Simulation summary

Q: What does r2SCAN give for Co5Ni7 in Cmmm?
A: The net magnetic moment per f.u. is 14.23 μB.